Computed values

MoAl (Fd-3m, No. 227) by HSE12 → lowest ω_opt(Γ) (< 0 if imaginary) 183.7 cm^-1